Calculated properties

Q: What does DFT (r2SCAN) give for Lu2O2S (P-3m1)?
A: The stiffness coefficient c11 is 233 GPa, the stiffness coefficient c12 is 99.1 GPa, the stiffness coefficient c13 is 84.9 GPa, the stiffness coefficient c33 is 229 GPa, the stiffness coefficient c44 is 89.0 GPa and the stiffness coefficient c14 is 9.7 GPa.

Task: estimate the r²SCAN+rVV10 shifted to the HSE06 gap result for Na3Ca2NbSe6 (C2/m).
Answer: index of refraction at 8° to the a-axis for a wavelength of 589 nm 2.85, refractive index n along [010] at λ = 589 nm 3.06 and RI at 589 nm (close to the ab-plane normal) 2.94

Task: estimate the DFT-PBEsol result for TiCu3Ga4 (P4/mmm).
Answer: min. optical phonon freq. at Γ (imag. as negative) 65.89 cm-1

Q: What does r²SCAN with HSE06 band edges give for Al on Ti's site in Cu2TiSe3 (C2/m) (in the growth that favours it most)?
A: The formation energy (EF = Eg/2) is 0.95 eV.

Q: What does hybrid DFT (HSE06) give for MgZrN₂ (I4₁/amd)?
A: The aa component of the lattice thermal conductivity tensor at 300 K (phonon Boltzmann equation, DFT-HSE06) is 13.48 W/m-K, the κ_lat along the b axis at 300 K from the phonon Boltzmann equation in HSE06 is 13.48 W/m-K, the component of the lattice thermal conductivity tensor along c at 300 K (DFT-HSE06, BTE) is 11.10 W/m-K, the HSE06 BTE mean free path Λ50 at 50% thermal conductivity accumulation at 300 K is 104.1 nm, the orientation-averaged phonon thermal conductivity at 300 K excluding phonon-isotope scattering (BTE with the HSE06 hybrid functional) is 12.97 W/m-K and the 4ph share of the total scattering rate of heat-carrying phonons at 300 K (HSE06 phonon BTE) is 10.2 %.

Task: estimate the DFT (r2SCAN) result for BaSrAuSi₃ (Fmmm).
Answer: mean Bader basin volume V_Bader of Ba 26.4 Å^3, mean Bader basin volume V_Bader of Sr 20.2 Å^3, mean Bader basin volume V_Bader of Au 30.7 Å^3 and mean Bader basin volume V_Bader of Si 24.2 Å^3

Q: What does r²SCAN+rVV10 give for CsTl4Sb2 (Cmmm)?
A: The formation energy per atom is -0.17 eV per atom.

Q: What does DFT (r2SCAN) give for Sr3Pd2O6 (C2/c) (at 600 K)?
A: The lattice thermal conductivity along the a axis within a single 100 nm grain is 2.5 W/m-K, the b-axis lattice thermal conductivity of a single 100 nm grain is 1.6 W/m-K and the intragrain lattice thermal conductivity along c for a grain size of 100 nm is 2.5 W/m-K.

Q: What does r²SCAN+rVV10 give for a BiGaO₃(100)/cubic C(100) stack?
A: The W_sep is 2.22 J m-2 and the minimum atom–atom distance between film and substrate is 1.41 angstrom.

Q: What does r²SCAN+rVV10 give for Cs2YScTe4 (P2/m)?
A: The formation energy per atom is -1.57 eV per atom.

Q: What does DFT (r2SCAN) give for CuGa2O(SeO3)3 (Pmna)?
A: The effective electron mass in the a direction is 5.8 mₑ.

Task: estimate the DD-RSH-CAM result for Nb_Mo in scheelite-type barium molybdate(VI).
Answer: (+2/+1) charge transition level above the VBM 2.12 eV, (+2/+1) charge transition level below the CBM 5.33 eV, (+1/0) charge transition level above the VBM 2.86 eV, (+1/0) charge transition level below the CBM 4.59 eV, (0/-1) charge transition level above the VBM 2.87 eV and (0/-1) charge transition level below the CBM 4.57 eV